Computed values

* In2Al3P4Sb(010) slab [Cm], 4.1 Å film: PBEsol specific surface energy 0.60 J/m2
* N3SO2F [Cc], (111) surface: r2SCAN+rVV10 specific surface energy 0.13 J/m2
* Mg2PtZn3(01-12) slab [R-3m], outermost layer half a layer of Zn, subsurface Mg: r2SCAN specific surface energy 1.26 J/m2
* Be3TaN3(0001) slab [P6_3/mmc]: r2SCAN specific surface energy 1.79 J/m2
* Ag2HgGeSeS3(010) slab [Cm]: r2SCAN specific surface energy 0.34 J/m2
* MoB3 [R-3m], (0001) surface, ending in half a plane of Mo over 3 B: r2SCAN specific surface energy 3.64 J/m2
* Au3Cu7(100) slab [C2/m], 19.9 Å film: EAM (force field) specific surface energy 1.64 J/m2
* CaPdBN(100) slab [P4/nmm], 13.1 Å film: PET-MAD-S 1.6 (machine-learned potential) specific surface energy 1.32 J/m2